First-principles data

monoclinic WSb2O6 (space group #4), 121Sb Mössbauer spectroscopy / DFT (r2SCAN) / mean isomer shift against InSb -4.71 mm/s
monoclinic Sb3Se4 (space group #12), 121Sb Mössbauer spectroscopy / r²SCAN+rVV10 / mean isomer shift against InSb -6.20 mm/s
tetragonal Zr11Sb18 (space group #122), 121Sb Mössbauer spectroscopy / DFT (r2SCAN) / mean isomer shift against InSb -0.14 mm/s
hexagonal U3ScSb5 (space group #193), 121Sb Mössbauer spectroscopy / r²SCAN+rVV10 / mean isomer shift against InSb 0.66 mm/s
monoclinic Ti3Pd4Sb4 (space group #6), 121Sb Mössbauer spectroscopy / DFT (r2SCAN) / mean isomer shift against InSb 1.63 mm/s
Sr2Ni4SnSb3 (space group P-4m2), 121Sb Mössbauer spectrum / DFT (r2SCAN) / mean isomer shift against InSb 1.54 mm/s